Within r²SCAN, HfTi2Ni3PdAs4 (Pm) is found to have a field gradient Vzz (Hf) of -11.4 ×10²¹ V/m², a field gradient's asymmetry (Hf) of 0.97, a quadrupole coupling size (Hf) of 925 MHz and a highest NQR line (Hf) of 178 MHz. Within r²SCAN, zirconium tantalum indium nitride (Zr4Ta2In3N3) (C2/c, No. 15) is found to have a field gradient Vzz (Ta) of 6.87 ×10²¹ V/m², a field gradient's asymmetry (Ta) of 0.53, a quadrupole coupling size (Ta) of 527 MHz and a highest NQR line (Ta) of 110 MHz. Within r²SCAN, calcium copper silicide (Ca6Cu2Si7) (C2/m, No. 12) is found to have a field gradient Vzz (Cu) of -2.96 ×10²¹ V/m², a field gradient's asymmetry (Cu) of 0.24, a quadrupole coupling size (Cu) of 15.8 MHz and a highest NQR line (Cu) of 7.96 MHz. Within r²SCAN, YbNi2B2C (I4/mmm, No. 139) is found to have a field gradient Vzz (Ni) of 2.54 ×10²¹ V/m², a field gradient's asymmetry (Ni) of 0.00, a quadrupole coupling size (Ni) of 9.97 MHz, a highest NQR line (Ni) of 4.98 MHz, a field gradient Vzz (B) of -1.33 ×10²¹ V/m² and a field gradient's asymmetry (B) of 0.00. cesium silver mercury chloride (Cs3AgHg2Cl8) (P-3m1, No. 164) was studied in r2SCAN+rVV10, where its field gradient Vzz (Ag) equals -2.65 ×10²¹ V/m² and its field gradient's asymmetry (Ag) equals 0.00. Within r2SCAN+rVV10, thallium lanthanum titanium sulfide (TlLaTiS4) (P2_1/m, No. 11) is found to have a field gradient Vzz (Tl) of 3.41 ×10²¹ V/m², a field gradient's asymmetry (Tl) of 0.87, a field gradient Vzz (La) of 9.64 ×10²¹ V/m², a field gradient's asymmetry (La) of 0.45, a quadrupole coupling size (La) of 48.0 MHz and a highest NQR line (La) of 10.1 MHz. TlSrNbS4 (P21/m) was studied in r2SCAN+rVV10, where its field gradient Vzz (Tl) equals -2.84 ×10²¹ V/m², its field gradient's asymmetry (Tl) equals 0.18, its field gradient Vzz (Sr) equals 3.86 ×10²¹ V/m², its field gradient's asymmetry (Sr) equals 0.47, its quadrupole coupling size (Sr) equals 28.5 MHz and its highest NQR line (Sr) equals 4.66 MHz. hafnium iron germanide (HfFeGe2) (P4/nmm, No. 129) was studied in r²SCAN, where its field gradient Vzz (Hf) equals -3.89 ×10²¹ V/m², its field gradient's asymmetry (Hf) equals 0.00, its quadrupole coupling size (Hf) equals 317 MHz, its highest NQR line (Hf) equals 67.9 MHz, its field gradient Vzz (Fe) equals 3.28 ×10²¹ V/m² and its field gradient's asymmetry (Fe) equals 0.00. NiSc7Cl12 (R-3) was studied in r²SCAN, where its field gradient Vzz (Ni) equals -0.81 ×10²¹ V/m², its field gradient's asymmetry (Ni) equals 0.00, its quadrupole coupling size (Ni) equals 3.19 MHz and its highest NQR line (Ni) equals 1.59 MHz. Within r²SCAN, ScFe2B2C (I4/mmm, No. 139) is found to have a field gradient Vzz (Sc) of 2.66 ×10²¹ V/m², a field gradient's asymmetry (Sc) of 0.00, a quadrupole coupling size (Sc) of 14.2 MHz, a highest NQR line (Sc) of 3.04 MHz, a field gradient Vzz (Fe) of 1.65 ×10²¹ V/m² and a field gradient's asymmetry (Fe) of 0.00. Within r2SCAN+rVV10, C14H10O2N2Cl2 (P-1, No. 2) is found to have a field gradient Vzz (O) of -14.8 ×10²¹ V/m², a field gradient's asymmetry (O) of 0.42, a quadrupole coupling size (O) of 9.13 MHz, a highest NQR line (O) of 2.65 MHz, a field gradient Vzz (N) of -9.19 ×10²¹ V/m² and a field gradient's asymmetry (N) of 0.94. Within r²SCAN, lanthanum rhodium tin arsenide (LaRh2SnAs) (P4/nmm, No. 129) is found to have a field gradient Vzz (As) of -7.68 ×10²¹ V/m², a field gradient's asymmetry (As) of 0.00, a quadrupole coupling size (As) of 57.7 MHz and a highest NQR line (As) of 28.9 MHz.